compound & symmetry & functional & total spin moment [μB per formula unit] \\
\hline
TlAg2AuTe2 & C2/m & r2SCAN+rVV10 & 0.00 \\